Calculated properties

Mg5Pt [Cmcm]
functional: r2SCAN
density of states at the Fermi level with spin-orbit coupling: 0.39 per eV per atom
cohesive energy including spin-orbit coupling: 2.60 eV/atom

Cd₄Se₃Te [P4̄3m, #215], Se 3d5/2 XPS peak
functional: HSE06
EB referred to the valence-band maximum (VBM): 52.39 eV